Calculations on beta-Ge3N4 in P63/m with GGA-PBEsol yield a volume per atom of 12.4 Å^3/atom. With r2SCAN+rVV10, we obtain for Ac$_{3}$LaCs$_{4}$Te$_{8}$ in #166 a volume per atom of 44.9 Å^3/atom.